First-principles data

Formula  Symmetry  Case  Functional  Remark  Result  experimental value
Y2Pt3AlSi4  P-4m2  -  DFT-r2SCAN  -  electrons per atom (filled shells, Y 4d) 2.2; band centre from the Fermi level (filled shells, Y 4d) -3.01 eV; electrons per atom (filled shells, Pt 5d) 8.9; band centre from the Fermi level (filled shells, Pt 5d) -4.73 eV; electrons per atom (filled shells, Al 3p) 2.2; band centre from the Fermi level (filled shells, Al 3p) -4.94 eV  -
Zr8ZnC4  I4/m  -  DFT-r2SCAN  -  electrons per atom (filled shells, Zr 4d) 2.9; band centre from the Fermi level (filled shells, Zr 4d) -2.08 eV; electrons per atom (filled shells, Zn 3d) 10; band centre from the Fermi level (filled shells, Zn 3d) -6.68 eV; electrons per atom (filled shells, C 2p) 3.3; band centre from the Fermi level (filled shells, C 2p) -3.10 eV  -
amorphous O-W (25 at.% W, balance O)  -  cerium substituting for tungsten  DFT-HSE06  this method missed its lab check; a learned potential made the glass  standard deviation over sites of the vertical level above valence band (charge 0 to -1) 0.29 eV; standard deviation over sites of the vertical level above valence band (charge -3 to -2) 0.48 eV  -
WCrRuPt  Pmmm  -  DFT-r2SCAN  -  sizes of spin moments (with spin-orbit coupling, Cr) 2.08 μB  -
Y2ZrRh3  P-3m1  (10-10) surface, 12.2 Å film  MS-B86bl  -  work function 2.73 eV  -
La5In3  I4/mcm  -  DFT-r2SCAN  -  density 6.50 g/cm³  -
La2CoGa6  Fm-3m  (110) surface, top layer 2 Ga, then La2CoGa2  DFT-r2SCAN  -  work function 3.91 eV  -
Ac3Os2O10  C2/m  -  DFT-r2SCAN  -  volume 14.1 Å³ per atom  -
Zr3Rh2Cu  Cmmm  -  DFT-r2SCAN  -  plasma frequency 4.98 eV; rms Fermi velocity 4.75 ×10⁵ m/s; resistivity times mean free path 9.78 ×10⁻¹⁶ Ω m²; lowest plasma frequency 4.05 eV; highest plasma frequency 5.84 eV; resistivity times mean free path along best axis 7.11 ×10⁻¹⁶ Ω m²  -
W8Mo  I4/mmm  -  DFT-r2SCAN  -  reflectance (450 nm) 52 %; reflectance (550 nm) 56 %; reflectance (633 nm) 55 %; reflectance (650 nm) 55 %  -
Tl2HgS2  Pnnm  -  DFT-r2SCAN  -  density 7.31 g/cm³; energy above competing phases 25 meV/atom; cohesive energy 2.43 eV/atom  -
Ga2TeSeS  Cc  -  DFT-HSE06  -  theoretical band gap 2.30 eV  -
Cu2CaGeTe4  I-42m  -1.6% biaxial strain in the (100) plane  DFT-r2SCAN  -  lowest optical phonon at the zone centre (negative if imaginary) 22.36 cm⁻¹  -
DyAu2Si2  I4/mmm  -  DFT-r2SCAN  4f levels left out  theoretical band gap 0.00 eV  -
tetragonal SnO2(100)/tetragonal Sr2TiO4(001)  -  -  r2SCAN+rVV10  -  work of separation 0.932 J/m²; shortest distance across 1.95 Å; interface dipole 2.35 eV  -
CaIrRuGe2  I-4m2  on the lattice of CaCoRuGe2  DFT-r2SCAN  -  lowest optical phonon at the zone centre (negative if imaginary) 128.0 cm⁻¹  -
Ba4AgSb3O12  Im-3m  holes  HSE06 + SOC  -  Seebeck coefficient at 600 K (doping 1e+18 per cm³) 677 μV/K; Seebeck coefficient at 600 K (doping 1e+19 per cm³) 479 μV/K; Seebeck coefficient at 600 K (doping 1e+20 per cm³) 285 μV/K; Seebeck coefficient at 600 K (doping 1e+21 per cm³) 122 μV/K  -
I-42d AgAlSe2(101) on P-6m2 InSe(0001)  -  -  r2SCAN+rVV10 with HSE06 band edges  -  valence offset (film less substrate) -0.26 eV; conduction offset (film less substrate) 0.95 eV  -
Zn3TeSe2  Cc  electrons  HSE06 + SOC  -  Seebeck coefficient at 900 K (doping 1e+18 per cm³) -380 μV/K; Seebeck coefficient at 900 K (doping 1e+19 per cm³) -193 μV/K; Seebeck coefficient at 900 K (doping 1e+20 per cm³) -67 μV/K  -
MoO3 on PbI2  -  -  r2SCAN+rVV10 with HSE06 band edges  unreliable, as it has next to no gap  electron barrier from the lower sheet into the upper -1.87 eV  -
Pd  -  -  vdW-DF-cx  -  elastic constant C33 235 GPa; elastic constant C44 76.5 GPa; elastic constant C66 76.5 GPa  C44 = 71.73 GPa (fcc, single crystal, 300 K, adiabatic)
ordered Sr0.25Ca0.75O  Pm-3m  fluorine substituting for oxygen, site 3d at 0.5 0 0, in the growth that favours it most  r2SCAN with HSE06 band edges  -  formation energy with Fermi level at valence band top (charge +1) -3.36 eV; formation energy with Fermi level at valence band top (charge 0) 1.64 eV  -
TcP3  Pnma  -  r2SCAN + SOC  The undoped crystal's own electrons and holes change the coefficient by 10 μV/K or more up to 10¹⁹ per cm³ at 600 K and up to 10²⁰ at 900 K, and the second set's often at heavier doping and lower temperature too. Those values, of which some even have their sign reversed, hang on the gap, and on giving electrons and holes the same relaxation time. r2SCAN usually makes a gap too narrow. HSE06 gives these bands a gap of 0.90 eV  undoped conductivity over relaxation time (c, 300 K) 0.00030 ×10¹⁸ per Ω m s; undoped conductivity over relaxation time (c, 600 K) 0.093 ×10¹⁸ per Ω m s; undoped conductivity over relaxation time (c, 900 K) 0.80 ×10¹⁸ per Ω m s  -
ordered TaGa1.5Al0.5  C2/m  -  DFT-r2SCAN  -  field gradient Vzz (Al) 2.71 ×10²¹ V/m²; field gradient's asymmetry (Al) 0.12; quadrupole coupling size (Al) 9.61 MHz; highest NQR line (Al) 2.87 MHz  -